Computed values

[HSE06] tetragonal AuLaN in P4/nmm, no. 129: calculated band gap = 0.0 eV
[LDA] InSeS2 in P1: calculated band gap = 0.4 eV